Calculations on Al3GaS4F4 [P3m1, no. 156] with PET-MAD-S 1.6+D3(BJ) (machine-learned potential) yield a bulk modulus of 38 GPa.
Calculations on K3WO(SH)S3 [Pmn21, no. 31] with r2SCAN+rVV10 yield a bulk modulus of 22 GPa.
With r2SCAN+rVV10, we obtain for C2H3BF4LiN [P21/c] a bulk modulus of 13 GPa.
With r2SCAN+U, we obtain for Th2Mo2O7 [Fd-3m, no. 227] a bulk modulus of 199 GPa.
With r2SCAN+U, we obtain for Co3Mn7O11 [P21, no. 4] a bulk modulus of 121 GPa.
Calculations on BiO(NO3) (bismuthyl nitrate) [Aem2, no. 39] with r2SCAN+D4 yield a bulk modulus of 35 GPa.
Calculations on perovskite-type LuRh3B with DFT (r2SCAN) yield a bulk modulus of 204 GPa.
With DFT (r2SCAN), we obtain for CsHS2O7 [P-1, no. 2] a bulk modulus of 12 GPa.
With DFT (PBEsol), we obtain for LaNiAgGa [R3m, no. 160] a bulk modulus of 84 GPa.
Calculations on Al2O3 (aluminum(III) oxide) [C2/m, no. 12] with DFT (r2SCAN) yield a bulk modulus of 215 GPa. Experimentally, Al2O3 (phase not stated) has a bulk modulus of 252.5 GPa (isothermal).
With DFT (r2SCAN), we obtain for CuZn3 [P63/mmc, no. 194] a bulk modulus of 116 GPa.
Calculations on Mg2Zn2SeTe3 [Cm, no. 8] with DFT (PBEsol) yield a bulk modulus of 45 GPa.